Calculated properties

## Tl2TeS4 (C2/m)
HSE06+D3 results
unit cell volume (Z = 2): 392.9 Å³
volume per atom: 28.06 Å³

## HfMoMn₄ intermetallic (F4̄3m)
r²SCAN results
unit cell volume: 356.9 Å³
number of formula units Z: 4
volume per atom: 14.87 Å³

## TlICl2 (P63/mmc)
r2SCAN+rVV10 results
unit cell volume (Z = 2): 334.8 Å³
volume per atom: 41.85 Å³

## KRhAs (potassium rhodium arsenide) (P4/nmm)
r2SCAN+rVV10 results
unit cell volume (6 atoms): 166.7 Å³
volume per atom: 27.78 Å³

## MgRuNiAl intermetallic (F4̄3m)
LDA results
unit cell volume: 204.7 Å³
number of formula units Z: 4
volume per atom: 12.79 Å³

## Mo₄IrRhCo₂ intermetallic (P4/mmm)
PBEsol results
unit cell volume (Z = 1): 108.0 Å³

## FePO₃F (Cmc2₁)
r2SCAN+U results
unit cell volume (Z = 4): 286.6 Å³

## ordered In₀.₅Al₁.₅O₃ (R3)
PBEsol results
unit cell volume (hexagonal axes): 284.1 Å³
number of atoms in the cell: 30